First-principles data

Calculations on TbHoO2Br2 [P4mm] with r2SCAN+rVV10 (remark: 4f levels left out) yield a formation energy relative to the convex hull of 1 meV atom⁻¹ and a calculated density of 7.16 g/cm^3.
With r2SCAN+rVV10, we obtain for C26H18F8N4O8 [P-1] an electron occupation of the 2p subshell per nitrogen atom of 3.2, a band center ε_2p − E_VBM of occupied N states of -5.85 eV, an electron occupation of the 2p subshell per fluorine atom of 5.2 and a band center ε_2p − E_VBM of occupied F states of -5.91 eV.
With HSE06, we obtain for antifluorite Li2Se an electronic part of the relative permittivity (ε_el) of 4.05, a refr. index of 2.01, a refractive index anisotropy (Δn) of 0.000, an electronic zero-frequency reflectivity R(0) of 0.113 and an optical polarizability of 6.45 Å³ per formula unit.
With r2SCAN, we obtain for Ag2CuSbS4 [I-42m] (calculated at 300 K) a κ_lat of 0.93 W m-1 K-1, a lattice thermal conductivity κ_pure of isotopically pure material of 0.94 W m-1 K-1, a κ_ph with boundary scattering for 100 nm grains of 0.77 W m-1 K-1, a lattice thermal diffusivity α_L of 0.54 mm²/s, a C_V of 1.73 MJ/(m³ K) and an anharmonic linewidth/frequency (heat-capacity-weighted, %) of 5.2.